Simulation summary

tetragonal Mn₃Fe₂CoNi₃ (P4mm)
functional: r2SCAN
M_tot: 21.53 μB per formula unit

MgNdNi2P2 (P-3m1)
functional: PBEsol
remark: another spin order may be lower
magnetic moment: 3.11 μB per formula unit

TlIn3I2Br2 (Pmm2)
functional: r2SCAN+rVV10
total magnetic moment: 0.00 μB/formula unit

hexagonal CeNiAs (P6₃/mmc)
functional: PBE
total magnetic moment: 0.76 μB per formula unit

orthorhombic Al₃AsSe₃ (Amm2)
functional: r2SCAN+rVV10
net moment per formula unit: 0.00 μB

trigonal Sc₈Zr₂₈AuC₃₂SCl₆ (P3m1)
functional: r2SCAN
magnetic moment: 0.00 μB/formula unit

orthorhombic La₂FeN₃ (Immm)
functional: r2SCAN
magnetic moment: 0.00 μB per formula unit

tetragonal Ni₃Fe (I4/mmm)
functional: PW91
magnetic moment per formula unit: 4.50 μB

rhombohedral Pb₂FeOsO₆ (R3)
functional: r2SCAN+rVV10
total magnetic moment: 2.0 μB per formula unit

rhombohedral LiCdRe₃N₆ (R3)
functional: PBE
net moment per formula unit: 0.00 μB

triclinic Co₃Mn₄SiO₁₃(OH)₃ (P1)
functional: r2SCAN+rVV10
magnetic moment per formula unit: 0.00 μB

rhombohedral V₃MoO₆ (R3)
functional: r2SCAN+U
net moment m per formula unit: 0.00 μB

Ti4NbGaTe2 (C2/m)
functional: r2SCAN
magnetic moment: 0.00 μB/formula unit

ScFe4Al8 (I4/mmm)
functional: r2SCAN
total spin moment: 6.6 μB per formula unit

triclinic Lu₂₄Cu₇FeO₄₈ (P1̄)
functional: r2SCAN
remark: the magnetic order is undecided
net moment m per formula unit: 3.00 μB

monoclinic Bi₂MnSnS₆ (P2₁/c)
functional: r2SCAN+rVV10
total magnetic moment: 0.00 μB per formula unit